Simulation summary

Calculations on cubic gallium nitride with PBEsol on HSE06 bands + spin-orbit coupling yield a directionally averaged electron mobility at room temperature of 2087 cm² V⁻¹ s⁻¹, an electron mobility (strain-plane average, 300 K) of 2087 cm² V⁻¹ s⁻¹, an electron mobility perpendicular to the strained plane at room temperature of 2087 cm² V⁻¹ s⁻¹, a μp at room temperature (isotropic average) of 93.53 cm² V⁻¹ s⁻¹, a mean in-plane hole mobility at room temperature (plane of strain) of 93.53 cm² V⁻¹ s⁻¹ and a μp normal to the strained plane at room temperature of 93.53 cm² V⁻¹ s⁻¹. Experimentally, GaN (F-43m) has an electron mobility of 760 cm²/(V s) (β, 300 K) and a hole mobility of 40 cm²/(V s) (zincblende, 8e+16 carriers per cm³, p-type, highest measured).